1. Al<sub>4</sub>Ga<sub>3</sub>Sr<sub>2</sub>Zn in P-4m2: r2SCAN imaginary part of the dielectric constant due to interband transitions at 0.5 eV 42, imaginary part of the dielectric constant due to interband transitions at 0.75 eV 29, imaginary part of the dielectric constant due to interband transitions at 1 eV 19, imaginary part of the dielectric constant due to interband transitions at 1.25 eV 19, imaginary part of the dielectric constant due to interband transitions at 1.5 eV 20, imaginary part of the dielectric constant due to interband transitions at 2 eV 28
2. Cs<sub>2</sub>F<sub>5</sub>Pb in Immm: r2SCAN imaginary part of the dielectric constant due to interband transitions at 0.5 eV 0.00, imaginary part of the dielectric constant due to interband transitions at 0.75 eV 0.00, imaginary part of the dielectric constant due to interband transitions at 1 eV 0.00, imaginary part of the dielectric constant due to interband transitions at 1.25 eV 0.00, imaginary part of the dielectric constant due to interband transitions at 1.5 eV 0.00, imaginary part of the dielectric constant due to interband transitions at 2 eV 0.00